Calculated properties

We ran HSE06 on the tetragonal V5Si3 (101) surface (6.3 Å slab) and found that its density of states within about 0.2 eV of the Fermi energy is 0.506 states/eV per atom.

We ran r²SCAN on the rhombohedral Hf2Y2N3 (01-15) surface (space group R-3m, #166) and found that its γ_surf is 1.20 J/m^2.

We ran r2SCAN+rVV10 on tetragonal TiLi2Cs2S4 (space group P42/mcm, #132) and found that its E_f is -1.63 eV per atom.

We ran r²SCAN on cubic Ca4LiB3N6 (space group Im-3m, #229) (evaluated at temperature T = 300 K) and found that its median speed of heat-carrying phonons is 3.8 km s⁻¹ and its thermal-conductivity-weighted median phonon lifetime is 2.6 ps.

We ran r²SCAN on cubic Mg2Ca6N (space group Fm-3m, #225) and found that its total magnetic moment per atom is 0.11 μB/atom.

We ran r²SCAN on MgAg5Ga2 (space group I4/mmm) and found that its EFG tensor eigenvalue Vzz for Mg is -0.26 ×10²¹ V/m², its η of the EFG at Mg is 0.00, its unsigned quadrupole coupling constant (QCC) of Mg is 1.27 MHz, its frequency of the uppermost Mg NQR line is 0.380 MHz, its EFG tensor eigenvalue Vzz for Ga is -2.76 ×10²¹ V/m² and its η of the EFG at Ga is 0.44.

We ran r²SCAN on monoclinic AmBiO3 (space group C2/m, #12) and found that its energy above the convex hull is 50 meV/atom, its cohesive energy is 4.86 eV per atom, its ρ_calc is 9.79 g/cm^3 and its E_form (SOC) is -2.199 eV per atom.

We ran r²SCAN on Mn as a dilute alloying solute in orthorhombic Pd3Te2 (space group Cmcm, #63) (remark: it replaces Pd; with a chemical potential of -0.27 eV for the replaced atom) and found that its heat of solution with respect to the pure elemental solute is -0.43 eV.

We ran HSE06+D3(BJ) on trigonal BTe (space group P-3m1, #164) and found that its calculated energy band gap is 2.28 eV.

When tetragonal TiHf4N4 (space group I4/m, #87) is calculated with r²SCAN, the ρ_calc is 12.12 g/cm^3, the E_compound − E_competing phases is 53 meV/atom, the cohesive energy is 7.19 eV per atom and the N(EF) is 0.36 per eV per atom.

We ran PBEsol on a substitutional Te impurity at the Sb site (Te_Sb) (site 1 of 3) in triclinic ordered InP0.625Sb0.375 (space group P1, #1) (substitution level 1/6) (remark: doubtful: it relaxed to a cell whose proportions differ from the given one's by over 8%) and found that its substitution energy E_sub is -0.08 eV.

We ran HSE06 on a missing C atom (V_C) in triclinic C11H16Cl3N5Pd (space group P-1, #2) and found that its trap level Et − Ev (-/0) is 1.45 eV, its trap depth Ec − Et (-/0) is 2.41 eV, its trap level Et − Ev (2-/-) is 3.61 eV and its trap depth Ec − Et (2-/-) is 0.26 eV.